DFT results

1. Ba7MnFe6F34 (C2/m): r2SCAN+U site-projected magnetic moment of Mn -4.15 μB
2. Ba2ZnMoO6 (Fm-3m), at 300 K: r2SCAN meta-GGA cubic anharmonic force as a percentage of the harmonic force at classical thermal displacements 16, 4ph percentage of the scattering rate of heat-carrying modes 12, percentage contribution of tunneling to thermal conductivity 9
3. SrCa₂Rh (Pnma, orthorhombic): r2SCAN meta-GGA C44 6.7 GPa, C55 17.7 GPa, C66 21.9 GPa
4. BeCu₂SnTe₄ (I4̄, tetragonal), -2.4% uniaxial strain along [100], other dimensions held: r2SCAN meta-GGA average distance from each atom to its closest neighbor 2.517 Å, smallest first-neighbour distance of tin 2.778 Å, maximum first-shell bond length around tin 2.778 Å
5. Cs₂Pd₃Se₄ (Fmmm, orthorhombic): r2SCAN+rVV10 ΔE_hull 0.0 meV/atom, cohesion energy 3.71 eV per atom, density ρ 5.89 g/cm³
6. NiPd₅Si₃ (I4̄m2, tetragonal), -1% uniaxial strain along [100]: HSE06 hybrid DFT density of states within about 0.2 eV of the Fermi energy 0.349 states/eV per atom, energy relative to the unstrained structure 0.742 meV/atom, applied uniaxial stress (σ > 0 for tension) -1.654 GPa
7. Mg₂Cu₂Au₃ (Cmmm, orthorhombic): r2SCAN meta-GGA mean imaginary part of the interband dielectric function from 800 to 2500 nm 25
8. Ni₃PtSe₈ (R3̄m, rhombohedral): r2SCAN+rVV10 volume-normalized absorption cross section of a small nanosphere in water (400–700 nm) 17 μm²/μm³, volume-normalized absorption cross section of a small nanosphere in water (700–1350 nm) 5.1 μm²/μm³
9. Ge₂As₂Se₅ (P3̄m1, trigonal): r2SCAN + SOC (remark: The undoped crystal's own electrons and holes change the coefficient by 10 μV/K or more up to 10¹⁹ per cm³ at 600 K and up to 10¹⁹ at 900 K, and the second set's often at heavier doping and lower temperature too. Those values hang on the gap, and on giving electrons and holes the same relaxation time. r2SCAN usually makes a gap too narrow. HSE06 gives these bands a gap of 0.70 eV) intrinsic conductivity normalised by the relaxation time τ at room temperature 0.00029 ×10¹⁸ per Ω m s, intrinsic conductivity normalised by the relaxation time τ at 600 K 0.12 ×10¹⁸ per Ω m s, intrinsic conductivity normalised by the relaxation time τ at 900 K 1.1 ×10¹⁸ per Ω m s
10. half-Heusler MnNiSb: r2SCAN meta-GGA density ρ 7.65 g/cm³, ΔE vs. competing phases -120 meV/atom, cohesion energy 3.86 eV per atom, D(EF) 0.29 per eV per atom [experiment: density 7530 kg/m³ (C1_b half-Heusler)]
11. KPH₂S₂ (C2/c, monoclinic): HSE06 hybrid DFT calculated direct band gap 4.68 eV, calculated band gap including spin-orbit coupling 4.56 eV
12. MgO (Fm-3m), F on O's site next to Li on Mg's site: HSE06 hybrid DFT net spin moment at charge 0 0 μB
13. Na₂HgO₂(001) (I4/mmm)/WSe₂(0001) (P6₃/mmc): r2SCAN+rVV10 work of separation per unit area 0.310 J/m^2, shortest interatomic distance across the interface 3.07 Å, potential step due to the interface dipole -0.436 eV
14. Nb₂Mn₃Fe (P6₃/mmc, hexagonal): r2SCAN meta-GGA (remark: metallic, and in good metals electrons carry most of the heat) Pugh ratio (K/G) 1.45, longitudinal wave velocity 5.75 km s⁻¹, shear-wave speed cs 3.45 km s⁻¹, Debye velocity 3.81 km s⁻¹, Debye temperature TD 472 K, minimum phonon thermal conductivity 1.2 W/m·K
15. Ca₂Ta₂C₃ (C2/m, monoclinic): r2SCAN meta-GGA (remark: the magnetic order is undecided) max. atomic moment 0.03 μB, saturation magnetisation μ_0M_s 0.04 T, absolute spin polarisation at the Fermi level 1 %
16. C₂H₈N₄O₄Se (P1̄, triclinic): r2SCAN+rVV10 shifted to the HSE06 gap direct optical absorption onset E_onset at 1 μm⁻¹ 5.96 eV, calculated absorption onset relative to the band gap 0.18 eV, direct optical absorption onset E_onset at 10 μm⁻¹ 6.42 eV, direct-transition absorption coefficient α(589 nm) 0.00 per μm, photovoltaic efficiency limit of a 0.5 μm film from direct optical transitions 0.0 %